We ran r2SCAN+rVV10 and r2SCAN on BaBS3 (P1) and found that its Frohlich constant for electrons is 3.35, its polaron binding energy for electrons is 78 meV, its electron-polaron mass m_pol is 2.6 m0, its Frohlich coupling strength for holes is 4.08, its hole polaron binding energy is 98 meV and its effective LO phonon energy ħω_LO is 22 meV.

We ran r2SCAN+rVV10 and r2SCAN on the rubidium lithium selenide RbLiSe (P4/nmm) and found that its Frohlich constant for electrons is 1.68, its polaron binding energy for electrons is 44 meV, its electron-polaron mass m_pol is 0.39 m0, its Frohlich coupling strength for holes is 3.69, its hole polaron binding energy is 98 meV and its m_pol (holes) is 3.5 m0.

We ran r2SCAN on Ca₄O₃F₂ (C2/m) and found that its Frohlich constant for electrons is 2.68, its polaron binding energy for electrons is 180 meV, its electron-polaron mass m_pol is 0.98 m0, its Frohlich coupling strength for holes is 6.80 and its effective LO phonon energy ħω_LO is 65 meV.

We ran r2SCAN+rVV10 and r2SCAN on NbOI₃ (C2) and found that its Frohlich constant for electrons is 1.87, its polaron binding energy for electrons is 88 meV, its Frohlich coupling strength for holes is 1.12, its hole polaron binding energy is 47 meV and its m_pol (holes) is 1.4 m0.